Compound & Space group & System & Theory & Remark & Result \\
\hline
Al$_5$CuSe$_8$ & F$\bar{4}$3m, No. 216 & - & r2SCAN & - & copper phonon band centre 127 1/cm; aluminum phonon band centre 267 1/cm; selenium phonon band centre 159 1/cm \\
C$_2$SSiTi$_4$ & P$\bar{6}$m2, No. 187 & - & r2SCAN & - & formation enthalpy -1.17 eV per atom \\
SrWO4 & P2/c & +1.5% uniaxial strain along [001] & PBEsol & - & distance from O to its farthest first-shell neighbor 1.934 Å; mean ε$_{trans}$ -0.596 % \\
CdK$_2$O$_2$ & I4/mmm, No. 139 & - & PBEsol & - & lowest optical-branch frequency at the BZ center (negative for an imaginary mode) 81.39 1/cm; ε$_∞$ (isotropic average) 3.280; mean phonon thermal conductivity κ$_{ph}$ at a temperature of 300 K 2.648 W m⁻¹ K⁻¹; κ$_L$ (⊥ c, 300 K) 2.292 W m⁻¹ K⁻¹; lattice thermal conductivity in the c direction at room temperature 3.362 W m⁻¹ K⁻¹; direction-averaged lattice contribution to the thermal conductivity at room temperature with every element isotopically pure 2.671 W m⁻¹ K⁻¹ \\
C5H10N2S5 & P-1 & - & r2SCAN+rVV10 & - & nearest-neighbour H–N distance 1.02 Å; nearest-neighbour C–H distance 1.09 Å; nearest-neighbour C–N distance 1.31 Å; nearest-neighbour C–S distance 1.66 Å \\
F$_2$Ga$_2$O$_4$Si & Pnma, No. 62 & - & r2SCAN & - & pressure derivative of the band gap 57.5 meV/GPa; theoretical hydrostatic deformation potential of the gap (dE_g/dlnV) -8.56 eV; theoretical logarithmic volume derivative of the minimum direct bandgap -8.56 eV; bulk modulus 149 GPa \\
Al$_3$CuHfRh$_2$Zr$_2$ & Amm2, No. 38 & - & r2SCAN & - & unscreened plasma frequency 3.38 eV; root-mean-square Fermi velocity 5.17 ×10⁵ m/s; figure of merit ρ$_{0λ}$ 25.1 ×10⁻¹⁶ Ω m²; ħω_p,min 1.67 eV; highest plasma frequency ω$_p$ in any direction 5.34 eV; ρλ product along the best axis 10.9 ×10⁻¹⁶ Ω m² \\
B$_2$CCo$_2$La & I4/mmm, No. 139 & - & r2SCAN & - & number of electrons in occupied 5d states per La atom 2.0; centre of gravity of the occupied La 5d states with respect to the Fermi energy -3.42 eV; number of electrons in occupied 4f states per La atom 0.2; centre of gravity of the occupied La 4f states with respect to the Fermi energy -2.05 eV; number of electrons in occupied 3d states per Co atom 7.8; centre of gravity of the occupied Co 3d states with respect to the Fermi energy -1.89 eV \\
WCrRhIr & Pmmm & - & r2SCAN & - & unscreened Drude plasma frequency ħω_p 5.05 eV; smallest principal Drude plasma energy ħω_p 4.61 eV; absorptance averaged over the solar spectrum in the opaque limit 35 %; visible light transmission (VLT) through a 10 nm film 11 %; width of the photon-energy range with hyperbolic dispersion 0.00 eV; ⟨ε$_2$^inter⟩ (800–2500 nm) 53 \\
Ge$_2$Rh$_2$Sm & P4/nmm, No. 129 & - & r2SCAN & - & crystal density 9.33 g/cm^3; decomposition energy (negative if stable) 36 meV per atom; DOS(E$_F$) 0.55 per eV per atom \\
O$_6$SSb$_2$ & P2$_1$2$_1$2, No. 18 & - & r2SCAN & - & powder d$_{eff}$ 0.82 pm/V; largest nonlinear optical coefficient d with fundamental and second harmonic polarised in the same direction 1.12 pm/V; Miller's delta 0.046 pm/V \\
Ag$_3$Al$_4$Ca$_2$Sn & P$\bar{4}$m2, No. 115 & - & r2SCAN & - & nearest-neighbour Ag–Al distance 2.52 Å; nearest-neighbour Al–Sn distance 2.75 Å; nearest-neighbour Ca–Ag distance 3.29 Å \\
Bi$_4$MgO$_8$ & P1, No. 1 & - & r2SCAN & signs depend on the cell's orientation & r$_{33}$ 13.0 pm/V; r$_{11}$ -8.09 pm/V; r$_{23}$ 7.08 pm/V; r$_{42}$ 5.52 pm/V; r$_{22}$ -3.96 pm/V; r$_{61}$ -2.82 pm/V \\
BiLi$_4$MnO$_6$ & C2, No. 5 & - & r2SCAN+U shifted to the HSE06 gap & - & refractive index at 35° from [001] at a wavelength of 589 nm 2.03; index of refraction at 5° to the b-axis for a wavelength of 589 nm 2.10; refractive index at 589 nm in a direction 16° from the a axis 2.22 \\
Br$_5$KMnZn & C2/c, No. 15 & - & r2SCAN+U+rVV10 & - & Bader partial charge averaged over K sites 0.86 e; Bader partial charge averaged over Zn sites 1.03 e; Bader partial charge averaged over Mn sites 1.37 e; Bader partial charge averaged over Br sites -0.65 e \\
Br$_5$RbSn$_2$ & I4/mcm, No. 140 & electrons & HSE06 + SOC & - & 600 K Seebeck coefficient when doped to 1e+18 carriers per cubic centimeter -553 uV/K; 600 K Seebeck coefficient when doped to 1e+19 carriers per cubic centimeter -355 uV/K; 600 K Seebeck coefficient when doped to 1e+20 carriers per cubic centimeter -164 uV/K; 600 K Seebeck coefficient when doped to 1e+21 carriers per cubic centimeter -78 uV/K \\
CaIn$_9$Y$_2$ & P4/mmm, No. 123 & - & r2SCAN & - & lattice parameter a 4.636 Å; unit-cell edge length c 13.92 Å \\
B$_{10}$CaH$_4$Li$_4$O$_{20}$ & Pnc2, No. 30 & Be$_{B}$ defect, growth environment most conducive to this defect, lattice site 4c (0.18, 0.23, 0.75) & r2SCAN with HSE06 band edges & - & midgap formation energy 0.40 eV \\
La$_2$NiO$_6$V & R$\bar{3}$, No. 148 & -1% isotropic strain within the (0001) plane & r2SCAN & not the ground state & (0001) out-of-plane strain 0.860 % \\
Nb$_3$Ge(100) covered by LiTl(100) & - & - & r2SCAN+rVV10 & - & ideal work of separation (W$_{sep}$) 2.19 J m⁻²; shortest interatomic distance across the interface 2.80 Å; contact potential 0.18 eV \\
wurtzite TeZn & - & H$_{i}$ defect, Δμ at the growth limit of lowest defect ΔH$_f$ & r2SCAN+rVV10 with HSE06 band edges & - & E$_{form}$ at the VBM (q = +1) 1.38 eV; E$_{form}$ at the VBM (q = -1) 3.15 eV; E$_{form}$ at the VBM (q = -2) 6.43 eV; E$_{form}$ at the VBM (q = -3) 8.58 eV \\
CsFeIrO6 & P312 & - & r2SCAN+U & - & unscreened plasma frequency 0.47 eV; root-mean-square Fermi velocity 0.89 ×10⁵ m/s; figure of merit ρ$_{0λ}$ 224 ×10⁻¹⁶ Ω m²; ħω_p,min 0.26 eV; highest plasma frequency ω$_p$ in any direction 0.55 eV; ρλ product along the best axis 178 ×10⁻¹⁶ Ω m² \\
CH6N2OS & P21/c & - & HSE06 & - & theoretical direct band gap 4.99 eV; theoretical energy gap including spin-orbit interaction 4.91 eV \\
amorphous Ta59Sc23Ti13La5 oxide & - & - & r2SCAN with HSE06's shift & a learned potential made the glass & theoretical optical gap E$_{opt}$ from Tauc extrapolation 4.467 eV; n (λ = 633 nm) 2.144 \\